Calculated properties

According to PBEsol+D3(BJ), the Ba-Zn-Sn compound Ba2Zn3Sn (Pmm2, #25) has a cell volume (Z = 1) of 165.0 Å³.
According to GGA-PBEsol, the Ti-Nb-Mn compound TiNbMn4 (P6_3mc, #186) has a unit cell volume of 149.3 Å³ and a number of formula units Z of 2.
According to GGA-PBEsol, Sc3AlGa2N6 (C2/m) has a unit cell volume of 246.8 Å³, a number of atoms in the cell of 24 and a volume per atom of 10.28 Å³.
At the r²SCAN level, K2Tl4(CO3)3 (Cm, #8) shows a cell volume (36 atoms) of 676.8 Å³ and a volume per atom of 18.80 Å³.